Ti2ZrMoSeS7 (Cm) by rVV10 → unit cell volume (24 atoms) 494.6 Å³
RbAuC2 (P42/mmc) by PET-OMAD-S (machine-learned potential) → unit cell volume (8 atoms) 209.3 Å³, volume per atom 26.17 Å³